First-principles data

* Ca-Sc-Ga compound CaSc2Ga9 (space group P4/mmm): DFT-r2SCAN volume of the unit cell 213.7 Å³, number of atoms in the cell 12, volume per atom 17.81 Å³
* C10H4F2O2Se (space group Pnma): optPBE-vdW unit cell volume 890.5 Å³, number of formula units Z 4
* rock salt lead(II) selenide (space group Fm-3m): DFT (LDA) conventional cell volume (8 atoms) 220.0 Å³
* sodium thallium cadmium selenide NaTlCdSe2 (space group C2/m): DFT-r2SCAN conventional cell volume (Z = 4) 575.9 Å³, volume per atom 28.79 Å³
* F2IRbTl2 (space group P2_1/m): r2SCAN+rVV10 unit-cell volume 339.5 Å³, number of atoms in the cell 12
* Mg2BiCl (space group R3m): MACE-MPA-0 (machine-learned potential) cell volume (hexagonal axes, 12 atoms) 336.1 Å³, volume per atom 28.01 Å³
* Li-Rh-In compound LiRhIn2 (space group Fm-3m): DFT-PBEsol volume of the unit cell 265.3 Å³, number of formula units Z 4, volume per atom 16.58 Å³
* Mg2OSe (space group Pmmn): DFT-r2SCAN unit cell volume (8 atoms) 120.6 Å³, volume per atom 15.08 Å³